First-principles data

Crystal; Space group; Method; Remark; Result
MnFePdNi5; Pmm2; PBE; another spin order may be lower; magnetic moment 9.72 μB/formula unit
La1 Nb7 O19; #150; r²SCAN; -; net magnetic moment 0.00 μB per formula unit